{"formula": "wolframite InTaO4", "sg": "P2/c, #13", "xc": "MACE-MPA-0+D3(BJ) (machine-learned potential)", "unit-cell volume (12 atoms) [Å³]": 147.9, "volume per atom [Å³]": 12.33}
{"formula": "Cu3Sn", "sg": "I4/mmm, #139", "xc": "PBEsol", "unit cell volume (8 atoms) [Å³]": 110.3}